crystal, space group, theory, remark, result
Y3RhPd2InSn2, Amm2, SevenNet-0 (machine-learned potential), doubtful: it relaxed to a cell whose proportions differ from the given one's by over 8%, unit cell volume (Z = 2) 396.4 Å³
Al2In2N3P, "Cmm2, orthorhombic", PET-OMAD-S (machine-learned potential), -, unit cell volume 238.7 Å³; number of formula units Z 2
Sr4CdS5 (strontium cadmium sulfide), "I4/m, tetragonal", DFT (PBEsol), -, volume of the conventional unit cell (20 atoms) 506.4 Å³; volume per atom 25.32 Å³
Ga4V2O11 (gallium vanadium oxide), "P2_13, cubic", DFT (r2SCAN), -, volume of the unit cell 971.7 Å³; number of atoms in the cell 68
Hf, Fm-3m, AM05, -, cell volume V (4 atoms) 86.07 Å³
CdBr2, R-3m, r2SCAN+rVV10, -, unit cell volume (hexagonal axes) 517.3 Å³; number of formula units Z 6
V2Ag2C (vanadium silver carbide), "R-3m, rhombohedral", hybrid DFT (HSE06), -, "unit cell volume (hexagonal axes, 15 atoms) 205.2 Å³"
wurtzite MgO, P63mc, DFT (r2SCAN), -, conventional cell volume 47.15 Å³; number of atoms in the cell 4
La2O2Te, P-3m1, hybrid DFT (HSE06), -, unit cell volume 112.1 Å³; number of atoms in the cell 5
Ta-Mo-Ni-Al compound TaMoNiAl, "F-43m, cubic", SOGGA, -, cell volume V 229.9 Å³; number of atoms in the cell 16
Y-Zn-Ag compound Y3Zn2Ag, "P-3m1, trigonal", DFT (PBEsol), -, conventional cell volume (Z = 1) 133.1 Å³
Zn2Cd2SSe3, "Amm2, orthorhombic", DFT (LDA), -, conventional cell volume 379.6 Å³; number of formula units Z 2